DFT results

Compound, Space group, Theory, Result
GdNi4P2, "P42/mnm, #136", r2SCAN meta-GGA, log-log slope of magnetic moment versus volume 0.11; B 177 GPa
Sr4Ru3O10, Cmce, r2SCAN meta-GGA, log-log slope of magnetic moment versus volume 0.07
Y4RhGa, "C2/c, #15", r2SCAN meta-GGA, log-log slope of magnetic moment versus volume 3.52; B 51.9 GPa
Sc3C, "R-3m, #166", r2SCAN meta-GGA, log-log slope of magnetic moment versus volume 1.04; B 71.2 GPa
Fe2AgAl3, P4/mmm, r2SCAN meta-GGA, log-log slope of magnetic moment versus volume 2.44; B 115 GPa
Sr3Fe2TiO9, "P-3m1, #164", r2SCAN+U, log-log slope of magnetic moment versus volume 0.32; B 168 GPa
YCo4Si, "P-6m2, #187", r2SCAN meta-GGA, log-log slope of magnetic moment versus volume 1.04; B 148 GPa
BiV2O6, "P-1, #2", r2SCAN+U, log-log slope of magnetic moment versus volume 0.46; B 123 GPa
Mn2CrTi3(PO4)6, "R3, #146", r2SCAN+U, log-log slope of magnetic moment versus volume 0.10; B 137 GPa
BiCr2WO8, "Cmmm, #65", r2SCAN+U, log-log slope of magnetic moment versus volume 0.26; B 200 GPa
Ti5Ni4Ir, "P4/mmm, #123", r2SCAN meta-GGA, log-log slope of magnetic moment versus volume 3.83; B 170 GPa
La2GaSn, "Amm2, #38", r2SCAN meta-GGA, log-log slope of magnetic moment versus volume 0.07; B 57.1 GPa
ScHfZnIn, "P4mm, #99", r2SCAN meta-GGA, log-log slope of magnetic moment versus volume 1.65; B 93.1 GPa